Compound & Space group & Theory & Reflectivity (450 nm) [%] & Reflectivity (550 nm) [%] & Reflectivity (633 nm) [%] & Reflectivity (650 nm) [%] \\
\hline
rhombohedral AgPd$_{2}$Rh & R-3m, no. 166 & r2SCAN & 62 & 68 & 69 & 70 \\
Ca2Au7Sn & P-4m2 & r2SCAN & 43 & 58 & 66 & 66 \\
orthorhombic InIr$_{2}$Y$_{6}$ & Immm, no. 71 & r2SCAN & 48 & 55 & 53 & 53 \\
orthorhombic PtPdCaSr & Amm2, no. 38 & r2SCAN & 48 & 46 & 47 & 48 \\
cubic Bi$_{2}$FeLa$_{6}$ & Fm-3m, no. 225 & r2SCAN+rVV10 & 45 & 54 & 47 & 46 \\
tetragonal SnRh$_{5}$Sc$_{2}$B$_{2}$ & P4/mbm, no. 127 & r2SCAN & 43 & 51 & 49 & 49 \\
ZrGaAl & Pnma & r2SCAN & 52 & 52 & 54 & 54 \\
tetragonal Mn$_{2}$LaBaO$_{5}$ & P4/mmm, no. 123 & r2SCAN+U & 15 & 11 & 9 & 8 \\
Au$_5$ZnSn & #123 & r2SCAN & 68 & 78 & 80 & 80 \\
Zr6IrSn2 & P-62m & r2SCAN & 47 & 49 & 54 & 55 \\
hexagonal Zn$_{3}$Pt$_{2}$Y$_{3}$ & P-62m, no. 189 & r2SCAN & 49 & 56 & 62 & 63 \\
orthorhombic Zn$_{6}$Sr$_{5}$Ba & Cmmm, no. 65 & r2SCAN & 63 & 62 & 61 & 60 \\
tetragonal CuNiBaGe$_{2}$ & I-4m2, no. 119 & r2SCAN & 42 & 42 & 53 & 54 \\
monoclinic Mg$_{2}$Ca$_{3}$Sb$_{4}$ & C2/m, no. 12 & r2SCAN+rVV10 & 43 & 38 & 35 & 35 \\
GdRhIn & P-62m & r2SCAN & 54 & 50 & 50 & 49 \\
orthorhombic Al$_{8}$CuIr$_{2}$ & Immm, no. 71 & r2SCAN & 59 & 54 & 56 & 55 \\
tetragonal Ni$_{2}$TiSr & P4/mmm, no. 123 & r2SCAN & 40 & 53 & 59 & 60 \\
monoclinic SnRhSr & C2/m, no. 12 & r2SCAN & 45 & 53 & 58 & 58 \\
V2RuGe & P21/m & r2SCAN & 58 & 57 & 59 & 59 \\
orthorhombic Sn$_{4}$PtPdSr$_{2}$ & Amm2, no. 38 & r2SCAN & 47 & 45 & 45 & 45 \\
orthorhombic OsYbO$_{3}$ & Cmcm, no. 63 & r2SCAN & 18 & 18 & 21 & 20 \\
cubic BiGaZr$_{6}$ & Pm-3, no. 200 & r2SCAN & 50 & 57 & 57 & 57 \\
NbAu4Zn3 & P4/mmm & r2SCAN & 59 & 56 & 58 & 61 \\
tetragonal Al$_{2}$Ir$_{2}$CoMnV$_{2}$ & P-4m2, no. 115 & r2SCAN & 53 & 48 & 47 & 48 \\